First-principles data

Compound & Symmetry & System & experiment & Method & Result \\
\hline
Zn2CoMn9N12 & P-3m1 & - & - & r2SCAN, harmonic, at constant volume & CV(298 K) from r2SCAN harmonic phonons 480 J/(mol K) \\
L12 ZrPt3 & Pm-3m & - & - & PET-OMAD-S (machine-learned potential) & softest optical mode frequency at q = 0 (negative if unstable) 118.2 cm^-1; coefficient of linear expansion at 300 K averaged over the three principal axes 8.891 ppm/°C; Grüneisen constant γ at 300 K 2.327; Cp (300 K) 98.12 J/(mol K); S(298.15 K) 152.16 J/(mol K) \\
Tm2V2O7 pyrochlore & - & - & - & r2SCAN+U & CV at 50 K 42 J/(mol K); CV at 100 K 94 J/(mol K); CV at 200 K 173 J/(mol K); CV at 298 K 214 J/(mol K); CV at 600 K 256 J/(mol K); CV at 1000 K 267 J/(mol K) \\
LaNi4Pd8 & I4/mmm & - & - & r2SCAN & E_hull 27 meV atom⁻¹; cohesive energy 4.51 eV per atom; density of states at the Fermi energy 0.73 per eV per atom; bare Sommerfeld coefficient 22.5 mJ/(mol K²); density 10.42 g/cm3 \\
Ru3Al2Co7 & P3m1 & - & - & PBEsol+DMFT & coefficient of the T-linear term in the electronic heat capacity 93.22 mJ/(mol K²) \\
CsCl-type RhIn & Pm-3m & -3% biaxial strain parallel to (001) & - & PBEsol+DMFT & coefficient of the T-linear term in the electronic heat capacity 1.532 mJ/(mol K²) \\
PtNiAl2 & I-4m2 & - & - & PBEsol+DMFT & coefficient of the T-linear term in the electronic heat capacity 2.448 mJ/(mol K²) \\
Gd2Ni2Al & Immm & - & - & r2SCAN & E_hull 0.0 meV atom⁻¹; cohesive energy 4.65 eV per atom; density of states at the Fermi energy 0.71 per eV per atom; bare Sommerfeld coefficient 8.35 mJ/(mol K²); density 8.05 g/cm3 \\
La2Ni3ZnSi4 & P-4m2 & - & - & r2SCAN & E_hull 4 meV atom⁻¹; cohesive energy 4.93 eV per atom; density of states at the Fermi energy 0.39 per eV per atom; bare Sommerfeld coefficient 9.2 mJ/(mol K²); density 6.34 g/cm3 \\
Sc6Mg7 & R-3m & - & - & r2SCAN & E_hull 75 meV atom⁻¹; cohesive energy 2.74 eV per atom; density of states at the Fermi energy 1.18 per eV per atom; bare Sommerfeld coefficient 36.0 mJ/(mol K²); density 2.37 g/cm3 \\
C15 HfCo2 & - & - & - & r2SCAN, quasi-harmonic to first order, at constant pressure, with the electrons' part, if any & r2SCAN isobaric heat capacity at 300 K 72.0 J/(mol K) \\
NiPd5 & P4/mmm & - & - & r2SCAN & E_hull 2 meV atom⁻¹; cohesive energy 4.21 eV per atom; density of states at the Fermi energy 1.11 per eV per atom; bare Sommerfeld coefficient 15.78 mJ/(mol K²); density 11.44 g/cm3 \\
ScCrTe4 & Imma & - & - & r2SCAN+rVV10 & E_hull 124 meV atom⁻¹; cohesive energy 3.66 eV per atom; density of states at the Fermi energy 0.36 per eV per atom; bare Sommerfeld coefficient 5.10 mJ/(mol K²); density 5.92 g/cm3; SOC-corrected formation energy -0.672 eV per atom \\
Zr5Al3N & P6_3/mcm & - & - & r2SCAN & 50 K vibrational entropy 21.6 J/(mol K); 100 K vibrational entropy 74.7 J/(mol K); 200 K vibrational entropy 177.3 J/(mol K); 298 K vibrational entropy 252.9 J/(mol K); 600 K vibrational entropy 400.5 J/(mol K); 1000 K vibrational entropy 513.0 J/(mol K) \\
Au7In3 & P-1 & - & Au7In3 (Au7In3 type, P-3): density = 15.79 g/cm³ (measured density) & r2SCAN & E_hull 24 meV atom⁻¹; cohesive energy 3.26 eV per atom; density of states at the Fermi energy 0.30 per eV per atom; bare Sommerfeld coefficient 7.0 mJ/(mol K²); density 14.46 g/cm3; SOC-corrected formation energy -0.145 eV per atom \\
ErHgGa & P6_3mc & - & - & r2SCAN, harmonic, at constant volume & CV(298 K) from r2SCAN harmonic phonons 72.9 J/(mol K) \\
Sc6Sb5As & C2/m & - & - & r2SCAN & E_hull 16 meV atom⁻¹; cohesive energy 4.50 eV per atom; density of states at the Fermi energy 0.14 per eV per atom; bare Sommerfeld coefficient 4.1 mJ/(mol K²); density 5.37 g/cm3; SOC-corrected formation energy -1.184 eV per atom \\
Ga2N & C2221 & - & - & PET-MAD, harmonic, at constant volume, on a structure that the potential relaxed and DFT didn't & harmonic heat capacity at 298 K by a learned potential 59.1 J/(mol K) \\
Y2Al3 & Immm & - & - & r2SCAN & E_hull 71 meV atom⁻¹; cohesive energy 4.27 eV per atom; density of states at the Fermi energy 0.58 per eV per atom; bare Sommerfeld coefficient 6.90 mJ/(mol K²); density 3.77 g/cm3 \\
BaGa4 & I4/mmm & - & - & r2SCAN & CV at 50 K 53.5 J/(mol K); CV at 100 K 96.0 J/(mol K); CV at 200 K 116.0 J/(mol K); CV at 298 K 121.0 J/(mol K); CV at 600 K 123.5 J/(mol K); CV at 1000 K 124.5 J/(mol K) \\
AgCuHgSnSe4 & I-4 & - & - & r2SCAN+rVV10 & E_hull 23 meV atom⁻¹; cohesive energy 3.07 eV per atom; density of states at the Fermi energy 0.006 per eV per atom; bare Sommerfeld coefficient 0.120 mJ/(mol K²); density 6.46 g/cm3; SOC-corrected formation energy -0.283 eV per atom \\
YNi2B2C & I4/mmm & - & Sommerfeld coefficient = 19.74 mJ/(mol K²) (single crystal, normal state, from 8 T data at 3.5-20 K, heat-pulse thermal relaxation calorimetry) & PBEsol+DMFT & coefficient of the T-linear term in the electronic heat capacity 7.872 mJ/(mol K²) \\
CaZn2O3 & Cmc2_1 & - & - & r2SCAN, quasi-harmonic to first order, at constant pressure, with the electrons' part, if any & r2SCAN isobaric heat capacity at 300 K 122.4 J/(mol K) \\
CrNi5Pd2 & I4/mmm & - & - & r2SCAN & E_hull 114 meV atom⁻¹; cohesive energy 4.32 eV per atom; density of states at the Fermi energy 1.02 per eV per atom; bare Sommerfeld coefficient 19.20 mJ/(mol K²); density 9.69 g/cm3 \\
LaCoCuAl5 & Imm2 & - & - & r2SCAN & E_hull 24 meV atom⁻¹; cohesive energy 4.27 eV per atom; density of states at the Fermi energy 0.37 per eV per atom; bare Sommerfeld coefficient 6.88 mJ/(mol K²); density 4.78 g/cm3 \\
CrCo3 & P6_3/mmc & - & - & PBEsol+DMFT & coefficient of the T-linear term in the electronic heat capacity 17.412 mJ/(mol K²) \\
Li4SrP2 & R-3m & - & - & r2SCAN & 50 K vibrational entropy 9.8 J/(mol K); 100 K vibrational entropy 39.9 J/(mol K); 200 K vibrational entropy 107.8 J/(mol K); 298 K vibrational entropy 163.1 J/(mol K); 600 K vibrational entropy 275.1 J/(mol K); 1000 K vibrational entropy 361.9 J/(mol K) \\
cubic TiS2 & - & - & TiS2 (CdI2 type, P-3m1): cohesive energy = 326.2 kcal/mol, density = 3.242 g/cm³ (single crystal, measured density); TiS2 (P-3m1): Sommerfeld coefficient = 0.81 mJ/(mol K²) (powder, low-temperature heat capacity) & r2SCAN & E_hull 17 meV atom⁻¹; cohesive energy 5.01 eV per atom; density of states at the Fermi energy 0.03 per eV per atom; bare Sommerfeld coefficient 0.18 mJ/(mol K²); density 3.15 g/cm3 \\
monoclinic KCrF3 & - & - & - & r2SCAN+U & 50 K vibrational entropy 16.0 J/(mol K); 100 K vibrational entropy 51.0 J/(mol K); 200 K vibrational entropy 109.5 J/(mol K); 298 K vibrational entropy 152.0 J/(mol K); 600 K vibrational entropy 233.5 J/(mol K); 1000 K vibrational entropy 296.0 J/(mol K) \\
CsBC3BrF9 & P213 & - & - & r2SCAN & 50 K vibrational entropy 84 J/(mol K); 100 K vibrational entropy 168 J/(mol K); 200 K vibrational entropy 288 J/(mol K); 298 K vibrational entropy 378 J/(mol K); 600 K vibrational entropy 578 J/(mol K); 1000 K vibrational entropy 750 J/(mol K) \\
Hf4VS6Se4 & P3m1 & at the lattice parameters of Hf4ZrS6Se4 & - & PBEsol+DMFT & coefficient of the T-linear term in the electronic heat capacity 88.75 mJ/(mol K²) \\
SrRhSi & P4/nmm & - & - & PBEsol+DMFT & coefficient of the T-linear term in the electronic heat capacity 3.351 mJ/(mol K²) \\